DFT results

We ran r²SCAN+rVV10 on K1 Rb1 S2 [No. 189] and found that its unit cell volume is 384.2 Å³ and its number of formula units Z is 3.

When Pb2CdSnS4 [R3m] is calculated with OFR2, the unit cell volume (hexagonal axes, Z = 3) is 571.0 Å³.

We ran DFT-PBEsol on Na8Se3S [Pm-3m] and found that its unit cell volume is 300.0 Å³ and its number of atoms in the cell is 12.

We ran r²SCAN+U on Bi1 Mn1 O4 Pb1 [No. 7] and found that its unit cell volume is 450.0 Å³, its number of atoms in the cell is 28 and its volume per atom is 16.07 Å³.

We ran DFT-r2SCAN on La3Mn4Sn4 [Immm] and found that its unit cell volume is 546.0 Å³, its number of formula units Z is 2 and its volume per atom is 24.82 Å³.

When dhcp Pd is calculated with DFT-PBEsol, the unit cell volume (4 atoms) is 58.42 Å³.

When Hf3 N4 [No. 62] is calculated with Hartree-Fock+SOC, the unit cell volume is 355.3 Å³, the number of atoms in the cell is 28 and the volume per atom is 12.69 Å³.

We ran DFT (LDA) on NiSbTe [P3m1] and found that its unit cell volume (Z = 1) is 63.44 Å³.

When sillenite-type Bi12SiO20 is calculated with DFT-HSE06, the unit cell volume is 1051 Å³, the number of formula units Z is 2 and the volume per atom is 15.93 Å³.

We ran DFT-HSE06 on Lu1 Po2 Rb1 [No. 166] and found that its unit cell volume (hexagonal axes) is 469.9 Å³, its number of atoms in the cell is 12 and its volume per atom is 39.16 Å³.

We ran DFT-PBE on ordered Si0.5Ge0.5 [No. 53] and found that its unit cell volume (8 atoms) is 176.6 Å³.

When La1 P2 Ti1 [No. 166] is calculated with DFT-r2SCAN, the unit cell volume (hexagonal axes) is 248.1 Å³ and the number of atoms in the cell is 12.